According to r²SCAN+D4, BaLaS2F (space group P4/nmm) has a cell volume (10 atoms) of 259.2 Å³.

At the HSE level, La5Nd3O12 (space group I212121) shows a cell volume (Z = 4) of 1429 Å³.

According to r²SCAN, V3Cr (space group P4/mmm) has a cell volume (Z = 1) of 50.79 Å³.

At the SevenNet-0 (machine-learned potential) level, SrCuSeF (space group P4/nmm) shows a cell volume (Z = 2) of 149.0 Å³.